Compound & Space group & Case & Method & Remark & Result \\
\hline
tetragonal Ga3Ni12Ge & P4/mmm & - & r²SCAN & - & occupation n_4s per Ge atom 1.5; occupied Ge 4s band centre relative to EF -9.71 eV; occupation n_4p per Ge atom 3.0; occupied Ge 4p band centre relative to EF -4.95 eV \\
trigonal GeRe2O6 & P-31m & temperature: 300 & r²SCAN & - & lattice thermal conductivity along the c axis at 300 K (BTE, r2SCAN) 34.48 W m-1 K-1 \\
orthorhombic TiAsTe & Immm & electron transport & r²SCAN + SOC & The undoped crystal's own electrons and holes change the coefficient by 10 μV/K or more up to 10²⁰ per cm³ at 300 K, up to 10²¹ at 600 K and up to 10²¹ at 900 K, and the second set's often at heavier doping and lower temperature too. Those values, of which some even have their sign reversed, hang on the overlap, and on giving electrons and holes the same relaxation time. r2SCAN can close a real gap. HSE06 gives these bands no gap & Seebeck coefficient (1e+18 cm⁻³ doping, 600 K) -6 μV K⁻¹; Seebeck coefficient (1e+19 cm⁻³ doping, 600 K) -7 μV K⁻¹; Seebeck coefficient (1e+20 cm⁻³ doping, 600 K) -15 μV K⁻¹; Seebeck coefficient (1e+21 cm⁻³ doping, 600 K) -64 μV K⁻¹ \\
orthorhombic Ga2Rh5P & Pbam & - & r²SCAN & - & real dielectric function ε1(633 nm) 2.1; imaginary part of the relative permittivity at 633 nm 26 \\
monoclinic Be2Si2PAs3 & C2 & - & r²SCAN+D3(BJ) & doubtful: it includes the strain energy of another functional's geometry & E_form -0.33 eV per atom \\
Zn5TeS4 & I-4m2 & - & r²SCAN+rVV10 & - & calculated lowest direct bandgap 1.70 eV \\
GaAs & - & antisite gallium on the arsenic sublattice complexed with arsenic-site tellurium (Ga_As–Te_As) & HSE06 & - & E_bind for (Ga_As-Te_As)⁺¹ from Ga_As⁰ + Te_As⁺¹ (positive = bound) 0.18 eV; E_bind for (Ga_As-Te_As)⁰ from Ga_As⁻¹ + Te_As⁺¹ (positive = bound) 0.38 eV; E_bind for (Ga_As-Te_As)⁻¹ from Ga_As⁻² + Te_As⁺¹ (positive = bound) 0.58 eV \\
molybdenum disulfide (0001) (P6_3/mmc) covered by indium arsenide (111)A (F-43m) & - & - & r²SCAN+rVV10 with HSE06 band edges & - & hole barrier from the film into the substrate 1.02 eV; electron barrier from the substrate into the film -0.14 eV \\
monoclinic Ir4Ru3Fe & C2/m & - & r²SCAN & - & principal EFG component Vzz at the Fe site -0.85 ×10²¹ V/m² \\
monoclinic Zn2Sr3Ge4 & C2/m & - & r²SCAN & - & worst-axis ρ0λ 163 ×10⁻¹⁶ Ω m² \\
rhombohedral NbLaMg2O6 & R3 & - & r²SCAN & - & min. optical phonon freq. at Γ (imag. as negative) 113.3 1/cm \\
trigonal Zn4Mg2SeTe5 & P3m1 & - & LDA & - & E_form -0.55 eV per atom \\
cubic TiPdSr2O6 & Fm-3m & - & r²SCAN & - & position of the highest-frequency peak in the oxygen NQR spectrum 2.27 MHz \\
trigonal Bi2CaO6(10-11) surface & P-31m & O-terminated, with O and Bi beneath, from the bulk band edges & r²SCAN & - & surface electron affinity 6.11 eV \\
tetragonal AlIrNiTa & I-4m2 & - & r²SCAN & - & site-resolved magnetic moment (Ta) 0.14 μB; site-resolved magnetic moment (Ni) 0.66 μB; site-resolved magnetic moment (Ir) 0.15 μB \\
AlN & - & aluminum-site silicon complexed with aluminum-site titanium (Si_Al–Ti_Al) & PBE0 & at or just beyond a band edge in HSE06 & transition level ε(-1/-2) measured from the VBM 6.08 eV; transition level ε(-1/-2) measured down from the CBM 0.24 eV \\